Simulation summary

Formula; Functional; Unit cell volume [Å³]; Number of formula units Z
K2NiF4-type Ca2GeO4; rigid-ion Morse (force field); 164.3; 2